According to r²SCAN+rVV10, Be2(BO3)(OH)·H2O [P1] has a hole effective mass at 29° from the a axis of 3.2 m₀, a hole effective mass at 44 degrees from the direction perpendicular to the bc plane of 4.8 m₀ and a m_h* (40° from b*) of 16 m₀.
According to r²SCAN+rVV10, Ag2GeSiTe4 [Fmm2] has a m_h* (∥ a) of 0.18 m₀, a hole eff. mass (c direction) of 0.66 m₀ and an effective hole mass parallel to b of 2.4 m₀.
At the r²SCAN+U level, NaBiNiO4 [Imma] shows a m_h* (∥ a) of 0.79 m₀.
According to r²SCAN+rVV10, BaIn2P2 [R-3m] has a valence-band hole effective mass within the ab plane of 0.45 m₀ and a hole eff. mass (c direction) of 0.069 m₀.